DFT results

KIr₂As₂ (space group I4/mmm) was studied in r²SCAN, where its mean atomic volume equals 22 Å³ per atom.
ordered W₀.₆Mo₀.₄ (space group R3̄m) was studied in optB86b-vdW, where its mean atomic volume equals 16 Å³ per atom.